Simulation summary

formula & symmetry & system & method & remark & result \\
\hline
Ti2NiRuSb2 & I-42d & - & HSE06+SOC & - & intrinsic thermopower at 600 K with a scattering rate proportional to the density of states -93 μV K⁻¹; intrinsic thermopower at 900 K with a scattering rate proportional to the density of states -146 μV K⁻¹ \\
TbZn2 & Imma & - & r2SCAN & - & optical reflectivity R at 450 nm 43 %; optical reflectivity R at 550 nm 53 %; optical reflectivity R at 633 nm 57 %; optical reflectivity R at 650 nm 58 % \\
Sc3Ni2Ga7 & Cmmm & - & r2SCAN & - & g(EF) 0.45 per eV per atom \\
Cr2OSe & P21/m & - & r2SCAN & - & maximum integrated spin magnetization within an atomic sphere 3.06 μB; ΔE (lowest non-altermagnetic order minus lowest altermagnetic order) -27 meV per magnetic atom \\
SrSn2Cl6·5H2O & C2/c & O(Cl) defect, 8f site, fractional coordinates 0.14, 0.17, 0.96 & r²SCAN+rVV10 with HSE06 band edges & - & PL FWHM (300 K, electron capture, initial charge 0) 0.72 eV \\
T2-MgAl2C2 & - & Mg(Al) defect & r²SCAN with HSE06 band edges & further charges may be stable & number of singly occupied orbitals in the 0 charge state 1; number of singly occupied orbitals in the -1 charge state 0.00 \\
Cs2NaCmBr6 & Fm-3m & - & r²SCAN+rVV10 & - & highest pure quadrupole resonance frequency of bromine 24.8 MHz \\
C3H6F3O3SSe2 & P-1 & - & r²SCAN+rVV10 & - & ⟨q_Bader⟩(C) 0.42 e; ⟨q_Bader⟩(H) 0.12 e; ⟨q_Bader⟩(O) -1.40 e; ⟨q_Bader⟩(Se) 0.38 e; ⟨q_Bader⟩(S) 3.51 e; ⟨q_Bader⟩(F) -0.67 e \\
La5Si3O13 & P63/m & - & r2SCAN & - & elastic modulus c11 193 GPa; elastic modulus c12 77.7 GPa; elastic modulus c13 96.4 GPa; elastic modulus c33 214 GPa; elastic modulus c44 38.4 GPa \\
ordered ZnSe0.2S0.8 & I-4m2 & Pr(Zn) defect, 4e site at (0, 0, 0.4), most favorable growth conditions for the defect & r²SCAN with HSE06 band edges & - & formation energy in the +1 charge state with the Fermi level at the valence band maximum -0.01 eV; formation energy in the 0 charge state with the Fermi level at the valence band maximum 3.00 eV; formation energy in the -1 charge state with the Fermi level at the valence band maximum 6.24 eV \\
Nb2OF8 & P2/c & F(i) defect, defect formation energy minimized over growth conditions & r²SCAN+rVV10 with HSE06 band edges & - & formation energy in the 0 charge state with the Fermi level at the valence band maximum 1.96 eV; formation energy in the -1 charge state with the Fermi level at the valence band maximum 4.46 eV \\
GeSe & R-3m & - & r²SCAN+SOC & The undoped crystal's own electrons and holes change the coefficient by 10 μV/K or more up to 10¹⁹ per cm³ at 300 K, up to 10²⁰ at 600 K and up to 10²⁰ at 900 K, and the second set's often at heavier doping and lower temperature too. Those values, of which some even have their sign reversed, hang on the gap, and on giving electrons and holes the same relaxation time. r2SCAN usually makes a gap too narrow. HSE06 gives these bands a gap of 0.19 eV & intrinsic conductivity per unit relaxation time (σ/τ) at T = 300 K 1.3 ×10¹⁸ per Ω m s; intrinsic conductivity per unit relaxation time (σ/τ) at T = 600 K 5.0 ×10¹⁸ per Ω m s; intrinsic conductivity per unit relaxation time (σ/τ) at T = 900 K 9.9 ×10¹⁸ per Ω m s \\